Calculated properties

1. orthorhombic In4SeS3 (Pmn2_1), S vacancy defect: the study of a defect in HSE06 (with r²SCAN+rVV10's lattice and size correction) depth of the deepest S vacancy level from the nearest band edge (HSE06) 0.59 eV, HSE06 donor ionization energy 0.95 eV